First-principles data

Crystal  Symmetry  Theory  50 K vibrational entropy [J/(mol K)]  100 K vibrational entropy [J/(mol K)]  200 K vibrational entropy [J/(mol K)]  298 K vibrational entropy [J/(mol K)]  600 K vibrational entropy [J/(mol K)]  1000 K vibrational entropy [J/(mol K)]  expt.
tetragonal Al2SbTe4  P4/nnc  r2SCAN+rVV10  52.5  122.5  219.1  282.8  401.1  489.3  -
orthorhombic RbAs  P2_12_12_1  r2SCAN+rVV10  19.6  43.6  74.4  93.6  128.0  153.4  -
orthorhombic Cs2Sn2O3  Pnma  r2SCAN+rVV10  50.4  109.9  193.9  252.0  364.7  452.2  -
rhombohedral SrGa2As2O7  R32  r2SCAN  34  95  200  283  462  607  -
monoclinic ScGaAl2O6  C2/c  r2SCAN  4  25  86  145  287  406  -
AgSc5Te8  F-43m  r2SCAN+rVV10  101  245  448  580  819  995  -
Cs2LiNd(BO3)2  Pbcm  r2SCAN  38  102  204  282  449  589  -
Gd2W4O15  P21/c  r2SCAN  59  164  351  494  800  1050  -
monoclinic strontium carbonate (SrCO3)  P2_1/m  r2SCAN  8.5  31.5  72.5  102.5  167.5  224.0  SrCO3 (Pnma): standard entropy = 97.07 J/(mol K) (298 K)
chalcopyrite magnesium silicon nitride (MgSiN2)  -  r2SCAN  0.8  5.2  23.2  43.2  95.2  141.6  -
orthorhombic CuNiAuO4  Imma  r2SCAN+U  9.8  37.8  98.0  149.8  259.0  345.1  -
trigonal Ba3ZnSb2O9  P-3m1  r2SCAN  26  99  244  360  594  778  -